Computed values

SrAl3(BO3)4 [R32]; r2SCAN; elastic constant (C11) 365 GPa; elastic constant (C12) 181 GPa; elastic constant (C13) 97.6 GPa; elastic constant (C33) 213 GPa; elastic constant (C44) 70.9 GPa; elastic constant (C14) 20.1 GPa
CeAcSbO2 [I4mm]; r2SCAN; elastic constant (C11) 107 GPa; elastic constant (C12) 62.1 GPa; elastic constant (C13) 26.9 GPa; elastic constant (C33) 82.8 GPa; elastic constant (C44) 24.5 GPa; elastic constant (C66) 47.8 GPa
Sc2Ni5B4 [C2]; r2SCAN; nearest neighbours (B–B) 1.76 Å; nearest neighbours (Ni–B) 1.99 Å; nearest neighbours (Sc–B) 2.54 Å
TaNiRu [Cm]; r2SCAN; elastic constant (C46) 12.1 GPa
Zr3N4 (zirconium(IV) nitride) [Fd-3m]; HSE06; calculated band gap 1.6 eV; vs experiment: Zr3N4 (cubic (c-Zr3N4), I-43d): band gap 1.6 eV
Y2SSeH2 [P-3m1], (11-20) surface plane, slab thickness = 7.5 Å; WC (remark: doubtful: it includes the strain energy of another functional's geometry); surface energy 1.1 J/m²
Y3(C6N9)(CN2)3 [C2/m]; r2SCAN+rVV10; density 2.38 g/cm³; energy above competing phases 159 meV/atom; cohesive energy 6.17 eV/atom
ordered ZnSe0.2Te0.8 [I-4m2], Ga_Zn center (site 2 of 3), sublattice concentration 1/15; r2SCAN; calculated widest gap near the Fermi level 1.279 eV; calculated gap between filled and empty levels 0.000 eV
HfAuSn [F-43m]; HISS+SOC; volume 22 Å³ per atom
SrSbF [P2_1/m]; r2SCAN+rVV10; mean Bader basin volume (Sr) 18.9 Å³; mean Bader basin volume (Sb) 38.6 Å³; mean Bader basin volume (F) 17.4 Å³
Sc6Se2S3 [C2/m]; r2SCAN; interband ε2 (3 eV) 3.3; interband ε2 (5 eV) 5.1
MgZrV2O6 [P1]; HSE06; calculated band gap 2.9 eV
Cu9Al3Ge [P-43m]; r2SCAN; ratio of the second-greatest to the greatest of the three principal plasma energies 1; share of sunlight that a flat surface absorbs 30 %; transmittance of daylight through a film 10 nm thick 21 %; plasmonic quality −ε1/ε2 at 633 nm 0.54; reflectance at 633 nm 67 %; contrast of the reflectance between polarisations at 633 nm 0 points
Ag2MgGeO4 [I-4], Vac_Ge center; r2SCAN with HSE06 band edges (remark: further charges may be stable); unpaired electrons (charge +2) 0.00; unpaired electrons (charge +1) 1; unpaired electrons (charge 0) 2; unpaired electrons (charge -1) 3
BaAg2O3 [Pmmn]; r2SCAN (remark: has imaginary modes; may be too low, without LO-TO splitting); highest phonon frequency 535 cm-1
Pt2NiSn [I4/mmm]; r2SCAN; mean Bader basin volume (Pt) 17.9 Å³; mean Bader basin volume (Ni) 11.1 Å³; mean Bader basin volume (Sn) 13.8 Å³